Computed values

Rb2K3AgP2 (P6_3/mmc, no. 194); HSE; calculated smallest direct gap: 1.21 eV; bandgap calculated with spin–orbit coupling (SOC): 1.00 eV
Cu2ReCl6 (P21/c); HSE; calculated smallest direct gap: 2.35 eV; bandgap calculated with spin–orbit coupling (SOC): 2.21 eV
Fe2OF3 (C2, no. 5); r2SCAN+U; calculated smallest direct gap: 2.17 eV
C30H18N6O4S12 (P-1); r2SCAN+rVV10; calculated smallest direct gap: 0.41 eV
MgSn(AsO4)2 (C2/m, no. 12); HSE; calculated smallest direct gap: 3.70 eV; bandgap calculated with spin–orbit coupling (SOC): 3.68 eV; calculated lowest direct energy gap with spin–orbit effects: 3.70 eV
BaGdAuS3 (Cmcm, no. 63); HSE; calculated smallest direct gap: 2.65 eV; bandgap calculated with spin–orbit coupling (SOC): 2.44 eV
RbGdTe4 (P4/nbm, no. 125); r2SCAN+rVV10; calculated smallest direct gap: 0.64 eV; bandgap calculated with spin–orbit coupling (SOC): 0.43 eV
walstromite (BaCa2Si3O9); HSE; calculated smallest direct gap: 6.51 eV; bandgap calculated with spin–orbit coupling (SOC): 6.51 eV